{"formula": "P12Rh2Ti", "sg": "C2/c", "xc": "r²SCAN", "magnetisation [T]": 0.020, "spin polarisation at Fermi level [%]": -49}